Calculated properties

Formula	Space group	System	Functional	Average κL at 300 K (MLIP, BTE, one element's mass modified) [W/(m·K)]	Largest principal value of the MLIP-BTE lattice thermal conductivity tensor at 300 K after mass substitution on one element [W/(m·K)]	Smallest eigenvalue of κ_lat (MLIP, phonon BTE, T = 300 K, one element's mass altered) [W/(m·K)]	Lattice thermal conductivity anisotropy ratio κ_max/κ_min at 300 K (BTE, machine-learned potential, one element's mass changed)	Directionally averaged lattice thermal conductivity of the isotopically pure crystal at 300 K from the Boltzmann transport equation using a machine-learned interatomic potential, with a modified mass for one element [W/(m·K)]	Average phonon linewidth-to-frequency ratio at 300 K from the Boltzmann transport equation using a machine-learned potential with the mass of one element altered [%]
HfCaO3	#62	temperature: 300, mass of: Ca, mass: 87.6	Boltzmann equation in PET-MAD, on a structure that the potential relaxed and DFT didn't, with Ca's mass set to 87.6	4.98	5.34	4.48	1.19	5.00	2.42